Calculated properties

We ran r2SCAN meta-GGA on RbEuAs2O7 (R3m) and found that its calculated direct band gap is 0.75 eV.
We ran HSE06 hybrid DFT on Sb2O2(SO4) (C2/c) and found that its calculated direct band gap is 5.17 eV.
When Na2CoSiO4 (I-4) is calculated with r2SCAN+U, the calculated direct band gap is 3.51 eV.
When K2GeSi3O9 (P63/m) is calculated with HSE06 hybrid DFT, the calculated direct band gap is 6.64 eV.